Calculations on tetragonal Ac1 Na1 S2 [I41/amd, no. 141] with HSE06 yield a net magnetic moment of 0.00 μB per atom.

Calculations on Tl4Al2O5 [C2] with HSE06 yield a net magnetic moment of 0.00 μB per atom.

With r²SCAN, we obtain for Mn3Co2Si3 [P63/mcm] a net magnetic moment of 1.29 μB per atom.

With r²SCAN, we obtain for tetragonal Au1 Rb1 [P42/mmc, no. 131] (remark: the magnetic order is undecided) a net magnetic moment of 0.05 μB per atom.

With r2SCAN+rVV10, we obtain for orthorhombic Br1 Eu1 I1 [Pnma, no. 62] a net magnetic moment of 2.33 μB per atom.

Calculations on Mn13ZnSi21P [C2] with r²SCAN yield a net magnetic moment of 0.00 μB per atom.

With r²SCAN, we obtain for RbGeBrF3 [P1] a net magnetic moment of 0.00 μB per atom.

With r²SCAN, we obtain for orthorhombic Ca3 In2 P4 [Pnnm, no. 58] a net magnetic moment of 0.00 μB per atom.

Calculations on trigonal H2 O6 P2 Zr1 [P-3m1, no. 164] with vdW-DF3-opt2 yield a net magnetic moment of 0.00 μB per atom.

With r2SCAN+rVV10, we obtain for tetragonal K1 Li1 Se1 [P4/nmm, no. 129] a net magnetic moment of 0.00 μB per atom.

Calculations on tetragonal Br4 Hg1 [I4/m, no. 87] with r2SCAN+D4 yield a net magnetic moment of 0.00 μB per atom.

With r2SCAN+rVV10, we obtain for rhombohedral O3 Sc2 [R-3c, no. 167] a net magnetic moment of 0.00 μB per atom.